Computed values

Mn3Fe5 (Cmm2) by MACE-MPA-0 (machine-learned potential) -> cell volume 179.1 Å³, number of atoms in the cell 16
orthorhombic RuB2 (ruthenium boride) (Pmmn) by r2SCAN -> volume of the unit cell 53.78 Å³, number of atoms in the cell 6
triclinic TeSe3O (P1) by PET-OMAD-S (machine-learned potential) -> unit cell volume (10 atoms) 241.0 Å³
monoclinic Cs3NaAu2As2 (cesium sodium gold arsenide) (Pm) by HSE06 -> unit-cell volume (8 atoms) 285.5 Å³, volume per atom 35.69 Å³